Computed values

We ran r2SCAN+rVV10 on half-Heusler TiPtSn and found that its volumetric mass density is 10.23 g cm⁻³, its energy relative to competing phases is -244 meV per atom and its cohesive energy Ec is 5.77 eV/atom.
We ran HSE06 hybrid DFT on tetragonal O2 Se1 Y2 in #139 (at 6 gigapascals) and found that its calculated Eg is 3.3 eV.
We ran r2SCAN meta-GGA on MgNbPt in F-43m and found that its spectral width of the hyperbolic region is 0.00 eV, its CIE 1976 a,b chroma is 10, its CIELAB lightness is 85, its a* (redness/greenness) is -7, its b* is 7 and its smallest principal plasma frequency ħω_p is 4.15 eV.
We ran r2SCAN meta-GGA on rhombohedral Cs6 Pb8 Tl1 in #148 and found that its plasma frequency ratio (largest/intermediate) is 12.0.
When LiNbO3-type LiOsO3 in #161 is calculated with DFT (PBEsol), the N(E) within ~0.2 eV of EF is 0.537 states/eV per atom, the isotropic shear modulus μ (Hill approximation) is 88.03 GPa, the Young's modulus E in the Hill approximation is 225.6 GPa, the elastic tensor component C11 is 285.7 GPa, the elastic tensor component C12 is 76.05 GPa and the elastic tensor component C13 is 143.6 GPa.
We ran rev-vdW-DF2 on a sheet of Sn2S3Se in P21/m (1 layer) and found that its cleaving energy is 0.3 J/m2.
We ran r2SCAN meta-GGA on CuBS2 in P21/c and found that its volumetric mass density is 3.90 g cm⁻³, its energy relative to competing phases is 140 meV per atom and its cohesive energy Ec is 4.30 eV/atom.
We ran r2SCAN+U+rVV10 on cubic Cl6 Co1 Pd1 Rb2 in #225 and found that its volumetric mass density is 3.81 g cm⁻³ and its energy relative to competing phases is 34 meV per atom.
When hexagonal ordered Nb0.75Ta0.25N in #187 (in the Nb3VN4 lattice) is calculated with DFT (PBEsol), the basal-plane resistivity due to electron-phonon scattering at room temperature is 13.59 μΩ-cm, the phonon-limited resistivity along the c axis at room temperature is 11.45 μΩ-cm, the electron-phonon interaction constant lambda is 0.182 and the electron mean free path at room temperature is 17.19 nm.
When orthorhombic C1 Eu2 Ga1 Ir2 in #71 is calculated with r2SCAN meta-GGA, the elongation of the equilibrium crystal shape is 1.37, the equilibrium crystal shape (ECS) flatness is 1.24, the weighted surface energy of the Wulff shape is 1.16 J/m2, the E_form (5 nm NP) is -0.432 eV/atom and the particle sphericity from the Wulff construction is 0.89.
We ran r2SCAN+rVV10 on monoclinic Cl4 Hg3 Mn1 Te2 in #12 and found that its E_f is -0.9 eV/atom.
When a sheet of HfSn2Se6 in C2/m (2 layers) is calculated with PBE+D3(BJ), the cleaving energy is 0.4 J/m2.
We ran DFT (PBE) on NbPS in Immm and found that its modulus of elasticity in shear is 75.8 GPa and its E is 192 GPa.
When strontiofluorite (SrF2) is calculated with PBE0@PBE, the calculated Eg is 9.9 eV.
We ran r2SCAN+rVV10 on trigonal As1 Ba2 C6 in #164 and found that its fraction of incident solar radiation absorbed by a flat surface is 64 %, its negative of the ratio of the real to the imaginary part of the permittivity at 1550 nm is 1.74, its reflectivity at 1550 nm is 68 % and its difference in reflectivity between polarization directions at a wavelength of 1550 nm is 59 points.
When MoRuCo2 in P4/mmm is calculated with DFT (PBE), the N(E) within ~0.2 eV of EF is 0.891 states/eV per atom and the mean Fermi velocity ⟨vF⟩ is 3.155 10⁵ m/s.
We ran DFT (PBEsol) on trigonal Al1 B1 N1 P1 in #156 (+0.5% strain applied along the [11-20] axis) and found that its strain averaged over the two transverse directions is -0.085 %.
We ran PBE+U on orthorhombic Cs1 Ni1 O2 in #64 and found that its calculated direct gap Eg^dir is 1.64 eV.
We ran DFT (PBEsol) on tetragonal B1 P1 S4 in #82 and found that its lowest ω_opt(Γ) (< 0 if imaginary) is 133.2 cm-1, its ⟨ε∞⟩ is 6.615, its Tr(κL)/3 at room temperature is 16.34 W m⁻¹ K⁻¹, its κ_lat ⊥ c at room temperature is 14.98 W m⁻¹ K⁻¹, its phonon thermal conductivity along the c-axis at room temperature is 19.06 W m⁻¹ K⁻¹ and its directionally averaged lattice thermal conductivity at room temperature without isotope scattering is 16.62 W m⁻¹ K⁻¹.
We ran r2SCAN with the coupling to phonons on tetragonal Cu1 Si2 Zr1 in #129 and found that its Sommerfeld constant γ from r2SCAN is 4.59 mJ/(mol K²).
We ran MACE-MPA-0+D3(BJ) (machine-learned potential) on a nanosheet of Hg1 Pb1 Te2 (bilayer, 0° twist, Te atop Te) and found that its interlayer binding energy of the bilayer is 0.187 J/m2.
When NaLaSe2 in R-3m is calculated with DD-r2SCANH with spin-orbit coupling, the Eg^dir − Eg (DD-r2SCANH) is 0.57 eV.
When the neutral O vacancy in triclinic Al4 As4 Ge1 O18 in #1 (O-rich growth conditions) is calculated with r2SCAN meta-GGA, the E_f is 2.3 eV.
We ran r2SCAN+rVV10 on orthorhombic Br9 Cl4 Tl1 W6 in #44 and found that its net magnetization is 0.0 μB/atom.